- Ca₂YFeO₅ (space group P6₃/mmc): DFT (r2SCAN) conventional cell volume (18 atoms) 242.5 Å³
- Pd₈SnGe (space group C2/m): hybrid DFT (HSE06) conventional cell volume 332.9 Å³, number of formula units Z 2
- Ca2FeH6 (space group Fm-3m): DFT (r2SCAN) conventional cell volume (Z = 4) 340.6 Å³, volume per atom 9.460 Å³
- 2H-CuAlO₂: hybrid DFT (HSE06) conventional cell volume (Z = 2) 79.87 Å³, volume per atom 9.984 Å³
- InAl₂P₂As (space group Imm2): GFN1-xTB (tight binding) conventional cell volume (12 atoms) 274.5 Å³
- CdSc₂O₄ (space group Cmcm): DFT (r2SCAN) conventional cell volume 328.4 Å³, number of formula units Z 4
- PdCdSb (space group F4̄3m): DFT (r2SCAN) conventional cell volume 262.7 Å³, number of formula units Z 4
- Cu₂RuO₆ (space group Pbcn): DFT (r2SCAN) conventional cell volume (Z = 4) 351.0 Å³, volume per atom 9.750 Å³
- NiAgAl₂ (space group R3̄m): DFT (PBEsol) conventional cell volume (hexagonal axes) 170.0 Å³, number of formula units Z 3
- tetragonal scheelite BiVO₄: SCAN conventional cell volume (24 atoms) 304.1 Å³
- ordered HgS₀.₅Se₀.₅ (space group P6₃mc): Stillinger-Weber (force field) conventional cell volume 212.5 Å³, number of atoms in the cell 8
- Ca3NiMnO6 (space group R-3c): DFT (r2SCAN) conventional cell volume (hexagonal axes, Z = 6) 752.4 Å³
- NaAuTe₂ (space group C2/m): DFT (PBEsol) conventional cell volume 249.3 Å³, number of formula units Z 2, volume per atom 31.16 Å³
- GdTlS₂ (space group R3̄m): MACE-MPA-0 (machine-learned potential) conventional cell volume (hexagonal axes) 324.5 Å³, number of atoms in the cell 12
- C3H9ClPb (space group P21/m): r2SCAN+rVV10+SOC conventional cell volume (Z = 2) 322.1 Å³
- Na₂Se₃ (space group Cmc2₁): PET-MAD-S 1.6 (machine-learned potential) conventional cell volume (20 atoms) 496.9 Å³
- VPt (space group P4/mmm): r2SCAN+SOC conventional cell volume 27.94 Å³, number of formula units Z 1
- Pb₅Si₃C₂ (space group Cm): PET-OMat-S (machine-learned potential) conventional cell volume (Z = 2) 481.1 Å³
- CaZrP₂ (space group R3̄m): PET-OMAD-S (machine-learned potential) conventional cell volume (hexagonal axes, 12 atoms) 246.2 Å³
- YTiO (space group P4/nmm): TM conventional cell volume (6 atoms) 92.19 Å³
- Rb5TlF6 (space group C2/m): DFT (r2SCAN) conventional cell volume 533.0 Å³, number of formula units Z 2, volume per atom 22.21 Å³
- Pb₂AsNbO₆ (space group Pmm2): DFT (PBE) conventional cell volume (10 atoms) 157.3 Å³
- Ni₃GeS₅ (space group P2₁): r2SCAN+rVV10 conventional cell volume 607.0 Å³, number of formula units Z 4
- Ba₂BiCoO₅ (space group Pna2₁): r2SCAN+U conventional cell volume 621.0 Å³, number of atoms in the cell 36